First-principles data

When C2H4N8O2Zn (No. 15) is calculated with r2SCAN+rVV10, the vibrational Helmholtz energy A_vib at 50 K is 168 meV atom⁻¹, the vibrational Helmholtz energy A_vib at 100 K is 167 meV atom⁻¹, the vibrational Helmholtz energy A_vib at 200 K is 161 meV atom⁻¹, the vibrational Helmholtz energy A_vib at 298 K is 150 meV atom⁻¹, the vibrational Helmholtz energy A_vib at 600 K is 93 meV atom⁻¹ and the vibrational Helmholtz energy A_vib at 1000 K is -25 meV atom⁻¹.